## Mg2Au3Ag4 [#12]
r2SCAN+SOC results
formation energy from the elements: -0.3 eV/atom

## Cd2MnNpO6 [#148]
r2SCAN+U results
formation energy from the elements: -2.2 eV/atom

## Au2GeMoO6 [#11]
r²SCAN results
formation energy from the elements: -1.3 eV/atom

## Cr2PaSe6 [C2/m]
r2SCAN+rVV10 results
formation energy from the elements: -1.0 eV/atom

## Ca2MgRh4Ge3 [#115]
r²SCAN results
formation energy from the elements: -0.8 eV/atom

## Ba2PtGeBN [#44]
r2SCAN+rVV10 results
formation energy from the elements: -1.0 eV/atom

## C10H6Br6HgN2 [C2/m]
r2SCAN+rVV10 results
formation energy from the elements: 0.0 eV/atom

## Mg4Ag3Ga4 [#12]
r²SCAN results
formation energy from the elements: -0.1 eV/atom